Simulation summary

1. Pd3V (P6_3/mmc): GGA-PBEsol cell volume 112.7 Å³, number of formula units Z 2